Simulation summary

| Crystal | Symmetry | System | Method | Median MFP of heat-carrying phonons [nm] | Median heat-carrier speed [km/s] | Median lifetime of heat-carrying phonons [ps] |
|---|---|---|---|---|---|---|
| SrHgO2 | #166 | T/K = 600 | r²SCAN | 36 | 2.2 | 17 |
| BaPr2Sc2O7 | #136 | T/K = 600 | r²SCAN | 22 | 3.0 | 7.7 |
| CuScF5 | C2/c | at 300 K | r²SCAN | 4.3 | 2.8 | 1.8 |
| Sr3CaTe4 | #65 | T/K = 600 | r2SCAN+rVV10 | 16 | 1.8 | 8.4 |
| ZrPtGe | #216 | T/K = 600 | r²SCAN | 29 | 2.4 | 9.8 |
| Ca4Se3S | #13 | T/K = 600 | r2SCAN+rVV10 | 27 | 2.7 | 10 |
| Cs3Fe2F9 | #194 | T/K = 300 | r2SCAN+U | 6.1 | 1.6 | 4.0 |
| In6ReO12 | R-3 | at 300 K | r²SCAN | 13 | 2.7 | 4.1 |
| PtS | #84 | T/K = 600 | r²SCAN | 71 | 2.1 | 36 |
| MgNiO3 | R-3 | at 300 K | r2SCAN+U | 67 | 4.4 | 12 |
| AgRhSnS4 | #74 | T/K = 300 | r²SCAN | 69 | 2.3 | 26 |
| HfTe5 | #63 | T/K = 600 | r2SCAN+rVV10 | 9.5 | 1.5 | 6.3 |